V4C in Pm-3m | PET-MAD-S 1.6 (machine-learned potential) | unit cell volume: 61.75 Å³ | number of atoms in the cell: 5